Computed values

Compound & Symmetry & System & Theory & Result \\
\hline
Mg3Te2S & Cc & at 1 GPa & PBEsol & lowest optical phonon at the zone centre (negative if imaginary) 38.77 cm⁻¹; mean electronic relative permittivity 5.316; long-wavelength refractive index (mean over directions) 2.306 \\
ZrNi5 & Cmmm & - & MACE-MPA-0 (machine-learned potential) & lowest optical phonon at the zone centre (negative if imaginary) 122.8 cm⁻¹ \\